| crystal | space group | theory | result |
|---|---|---|---|
| Rb₃In₃SnO₈ | R3̄m, rhombohedral | DFT-r2SCAN | ab-plane hole mass 2.6 m0; hole effective mass along [001] 6.9 m0 |
| Cs₂NpI₄Cl₂ | C2/m, monoclinic | r²SCAN+rVV10 | hole effective mass at 14° from [101] 1.6 m0; mh* (∥ b) 3.0 m0; hole effective mass at 23° from [101̄] 4.0 m0 |
| CuTcO₄Br | P1̄, triclinic | DFT-r2SCAN | effective mass of holes at 9° to the a-axis 4.8 m0; hole effective mass at 17° from [111] 8.3 m0; hole effective mass at 7° from [011̄] 24 m0 |
| orthorhombic Zr₃N₄ | - | DFT-r2SCAN | mh* along a 0.60 m0; mh* (∥ b) 0.75 m0; hole effective mass along [001] 2.0 m0 |
| RbPbSbBr₆ | P312, trigonal | r²SCAN+rVV10 | ab-plane hole mass 9.7 m0; hole effective mass along [001] 2.2 m0 |
| FrCu₂ICl₂ | P2₁/m, monoclinic | r²SCAN+rVV10 | hole effective mass at 3° from the c axis 1.8 m0; mh* (∥ b) 3.2 m0; mh* (3° from a*) 25 m0 |
| TmAlS₃ | Ama2, orthorhombic | r²SCAN+rVV10 | mh* (∥ b) 0.91 m0; mh* along a 2.7 m0; hole effective mass along [001] 5.0 m0 |
| KRhF₄ | P2₁/c, monoclinic | DFT-r2SCAN | mh* (∥ b) 4.9 m0; hole effective mass along [001] 5.6 m0 |